DFT results

La2Mn2CGe2 [C2/m]
functional: PBEsol+DMFT
Sommerfeld coefficient γ: 20.363 mJ/(mol K²)

CoAl3 [Cmcm]
functional: PBEsol+DMFT
Sommerfeld coefficient γ: 5.268 mJ/(mol K²)

TiSnS2Se2 [Pm], at 6 GPa
functional: PBEsol+DMFT
Sommerfeld coefficient γ: 2.868 mJ/(mol K²)

YCu2O4 [I41/a], (001)-plane biaxial strain: -1.5%
functional: PBEsol+DMFT
Sommerfeld coefficient γ: 19.271 mJ/(mol K²)

Cu2AuGaSe2S2 [P-42m], 2/2 SL
functional: PBEsol+DMFT
Sommerfeld coefficient γ: 11.096 mJ/(mol K²)

Sc3Ir2Co [P-3m1], (10-10) slab, 3.9 Å thick
functional: PBEsol+DMFT
Sommerfeld coefficient γ: 11.316 mJ/(mol K²)

RuNiCu5Al [Pmm2]
functional: PBEsol+DMFT
Sommerfeld coefficient γ: 20.880 mJ/(mol K²)

Cu3Pb3Se5Te [P3m1]
functional: PBEsol+DMFT
Sommerfeld coefficient γ: 15.77 mJ/(mol K²)

TiTa3V2N6 [R32]
functional: PBEsol+DMFT
Sommerfeld coefficient γ: 13.42 mJ/(mol K²)

CoPt2Ni [P2/m]
functional: PBEsol+DMFT
Sommerfeld coefficient γ: 111.52 mJ/(mol K²)

Co2AlSi2 [P-3m1], (10-10)-plane biaxial strain: -0.75%
functional: PBEsol+DMFT
Sommerfeld coefficient γ: 3.860 mJ/(mol K²)

CoNi5Al [I4mm]
functional: PBEsol+DMFT
Sommerfeld coefficient γ: 111.09 mJ/(mol K²)